Calculated properties

Crystal; Space group; Theory; Volume of the unit cell (7 atoms) [Å³]
monoclinic RbKPdBrCl3; Pm, #6; DFT-r2SCAN; 224.3